First-principles data

* Sr2RhTiO6 (space group Fm-3m): r2SCAN meta-GGA bare Drude plasma energy 2.22 eV, lowest-energy plasmon 0.94 eV, transparency bandwidth above the plasmon resonance 1.33 eV, percentage of solar radiation absorbed by an opaque slab 77 %, VLT (10 nm film) 82 %, interband ε_2 averaged over 800–2500 nm 0.17
* Dy2CuB8O16 (space group P21/c), neutral B vacancy, site 4e at 0.13 0.69 0.12, B-rich: r2SCAN meta-GGA energy of formation with atoms fixed at their unrelaxed positions 11.01 eV, ΔM_tot (excluding 4f moments) 1 μ_B
* TiNb10 (space group C2/m): r2SCAN meta-GGA E_form 0.01 eV per atom
* Cs3K3Br2ClI3 (space group Cm): DFT (PBEsol) relative permittivity ε_r (electronic contribution, averaged over directions) 2.797, n_avg (long-wavelength limit, mean over directions) 1.673
* CdUBr6 (space group C2/m): r2SCAN+rVV10 shifted to the HSE06 gap photon energy hν at the 1 per micron onset of direct absorption 3.17 eV, theoretical blueshift of the absorption onset from the bandgap 0.21 eV, photon energy hν at the 10 per micron onset of direct absorption 4.69 eV, linear absorption coefficient (direct transitions, 589 nm) 0.00 per μm, ideal solar cell efficiency η (thickness L = 0.5 μm, direct absorption) 1.3 %
* Ca3YRhO6 (space group R-3c): r2SCAN shifted to the HSE06 gap photon energy hν at the 1 per micron onset of direct absorption 4.25 eV, theoretical blueshift of the absorption onset from the bandgap 0.12 eV, photon energy hν at the 10 per micron onset of direct absorption 4.46 eV, linear absorption coefficient (direct transitions, 589 nm) 0.00 per μm, ideal solar cell efficiency η (thickness L = 0.5 μm, direct absorption) 0.0 %
* Sc5Ti (space group Cmmm): r2SCAN meta-GGA Ti local moment 1.65 μ_B
* a-Te0.54Sb0.46: r2SCAN with HSE06's shift (remark: a learned potential made the glass) n (λ = 1550 nm) 5.329
* Bi4MnTe7 (space group C2/m): r2SCAN+rVV10 C44 8.3 GPa, C55 16.5 GPa, C66 30.8 GPa, C15 0.8 GPa, C25 1.0 GPa, C35 2.9 GPa
* Sr6MnIn(BO3)6 (space group P-1): r2SCAN+U net magnetic moment μ 0.12 μB per atom
* FeN (space group F-43m): r2SCAN meta-GGA shear modulus 61 GPa, Young's modulus E 163 GPa
* VSiSb (space group P4/nmm), on the lattice of NbSiSb: SCAN theoretical VBM–CBM gap 0.00 eV
* MgZrMn2Ge2 (space group P4mm): r2SCAN meta-GGA C11 162 GPa, C12 58.5 GPa, C13 48.8 GPa, C33 197 GPa, C44 55.8 GPa, C66 88.4 GPa
* Cs2RbF3 (space group I4/mmm): r2SCAN meta-GGA E_form -2.85 eV per atom
* Mn2MoN3 (space group P63/mmc): r2SCAN meta-GGA E_form -0.61 eV per atom
* BaMgPdSn2 (space group P4/nmm): r2SCAN meta-GGA unsigned quadrupole coupling constant (QCC) of Mg 2.32 MHz, highest-frequency Mg NQR line 0.697 MHz, electric field gradient V_zz at Pd -3.22 ×10²¹ V/m², electric field gradient asymmetry η at the palladium nucleus 0.00, unsigned quadrupole coupling constant (QCC) of Pd 51.4 MHz, highest-frequency Pd NQR line 15.4 MHz
* HoSeF (space group Pnma): r2SCAN meta-GGA ν of the strongest IR band 305 1/cm, band strength A of the most intense IR absorption 235 km/mol, total integrated IR intensity 967 km/mol, frequency of the highest polar LO mode 396 1/cm
* TaNiAs (space group P63/mmc): r2SCAN meta-GGA elastic modulus C33 245.1 GPa, elastic modulus C44 84.76 GPa, Hill-averaged Poisson ratio 0.343, longitudinal wave speed c_L in a polycrystal 5.018 km/s, aggregate shear-wave velocity V_S 2.453 km/s, elastic Debye temperature θ_D 336.9 K
* Sc5Ni2Pt (space group I4/mcm): r2SCAN meta-GGA C11 130 GPa, C12 92.8 GPa, C13 74.1 GPa, C33 111 GPa, C44 8.6 GPa, C66 13.0 GPa
* PtSnTe (space group Pca21), tin vacancy (V_Sn): r2SCAN with HSE06 band edges unpaired electron number in the q = 0 state 2, unpaired electron number in the q = -1 state 1
* Ca2Mg4Zn3 (space group C2/m): r2SCAN meta-GGA DOS at the Fermi level 0.38 per eV per atom
* Y2RhIrIn4 (space group Amm2): r2SCAN meta-GGA volume-normalised absorption cross-section of a small spherical particle in water over 400–700 nm 15 μm²/μm³, volume-normalised absorption cross-section of a small spherical particle in water over 700–1350 nm 6.4 μm²/μm³
* SrLaY2Se4 (space group P2/m): r2SCAN+rVV10 unsigned quadrupole coupling constant (QCC) of La 7.67 MHz, highest-frequency La NQR line 1.61 MHz
* α-BaAlF5, at 600 K: r2SCAN meta-GGA lattice thermal conductivity 1.1 W/m-K, k_L (no isotope scattering) 1.1 W/m-K, κ_L at 100 nm grain size 1.0 W/m-K, lattice thermal diffusivity 0.37 mm²/s, volumetric specific heat at constant volume 2.92 MJ/(m³ K), mode-heat-capacity-weighted average anharmonic linewidth as a percentage of frequency 6.6
* Ca2LaIn3 (space group Cmmm): r2SCAN meta-GGA C11 87.4 GPa, C12 6.7 GPa, C13 33.6 GPa, C22 84.1 GPa, C23 35.1 GPa, C33 58.7 GPa
* Ho on an AlGaN2(000-1) substrate: r2SCAN with HSE06 band edges (remark: this method failed its lab check; 4f levels left out) n-type Schottky barrier height 1.45 eV, p-type Schottky barrier height 2.73 eV
* HfVSi (space group I4/mmm): r2SCAN meta-GGA (remark: metallic, and in good metals electrons carry most of the heat) Pugh's ductility index (B/G) 1.94, longitudinal acoustic velocity 5.32 km/s, v_t 2.94 km/s, average sound speed v_avg 3.27 km/s, Debye temperature T_D 387 K, minimum lattice thermal conductivity 0.98 W/m-K
* Ba4SbAsO (space group I4mm): r2SCAN+rVV10 occupation n_5p per Ba atom 5.9, band center ε_5p − E_VBM of occupied Ba states -13.28 eV, occupation n_5s per Sb atom 1.8, band center ε_5s − E_VBM of occupied Sb states -7.78 eV, occupation n_5p per Sb atom 4.9, band center ε_5p − E_VBM of occupied Sb states -0.96 eV
* monoclinic HfO2, fluorine–strontium defect pair (F_O–Sr_Hf): HSE06 hybrid DFT E_b (energy released on pairing) for F_O^{•} + Sr_Hf′′ -> (F_O-Sr_Hf)′ 1.01 eV
* C10H14GeN6O4 (space group C2/c): r2SCAN+rVV10 m_h* along [10−1] 2.6 m₀, hole effective mass along the b axis 41 m₀
* YbMoO4Cl (space group P-1): r2SCAN meta-GGA incompressibility 66 GPa
* Pt6Cu5Sn (space group Cmmm): r2SCAN meta-GGA volume-normalised absorption cross-section of a small spherical particle in water over 400–700 nm 16 μm²/μm³, volume-normalised absorption cross-section of a small spherical particle in water over 700–1350 nm 5.4 μm²/μm³